Calculated properties

[r2SCAN] ZnSi3C2N2 in P-4m2: volume per atom = 10 Å³ per atom